Task: estimate the OFR2 result for Ta3TiV2C6 (P4mm, tetragonal).
Answer: cell volume V 123.6 Å³ and number of atoms in the cell 12

Q: What does BEEF-vdW give for LuMoO4I (C2/m, monoclinic)?
A: The unit cell volume is 550.6 Å³, the number of atoms in the cell is 28 and the volume per atom is 19.66 Å³.

Task: estimate the r2SCAN meta-GGA result for CdIn3AsTe4 (P1, triclinic).
Answer: volume of the unit cell 310.3 Å³ and number of formula units Z 1

Task: estimate the r2SCAN+rVV10 result for Li2Si2Se5 (P2_1, monoclinic).
Answer: conventional cell volume (18 atoms) 419.4 Å³

Q: What does r2SCAN+rVV10 give for CsRbBr (P3m1, trigonal)?
A: The cell volume V is 186.9 Å³, the number of formula units Z is 1 and the volume per atom is 62.29 Å³.

Task: estimate the HSE06 hybrid DFT result for Rb2WOCl5 (I4mm, tetragonal).
Answer: unit-cell volume 509.9 Å³, number of atoms in the cell 18 and volume per atom 28.33 Å³

Task: estimate the PBEsol+D3(BJ) result for hexagonal cadmium sulfide.
Answer: cell volume V (Z = 2) 96.96 Å³

Task: estimate the r2SCAN meta-GGA result for La3IrGa (C2/m, monoclinic).
Answer: unit cell volume 588.4 Å³, number of atoms in the cell 20 and volume per atom 29.42 Å³

Q: What does AM05 give for CsCl-type MnHg (Pm-3m, cubic)?
A: The cell volume is 32.31 Å³ and the number of atoms in the cell is 2.

Q: What does r2SCAN meta-GGA give for PbSi4Ge5 (I-4m2)?
A: The unit cell volume (Z = 2) is 461.4 Å³.

Task: estimate the r2SCAN meta-GGA result for TaNb2AlB8 (P6/mmm, hexagonal).
Answer: cell volume V 108.7 Å³ and number of atoms in the cell 12

Q: What does SevenNet-0 (machine-learned potential) give for Cd4TeSe3 (P-43m, cubic)?
A: The unit cell volume is 251.8 Å³ and the number of formula units Z is 1.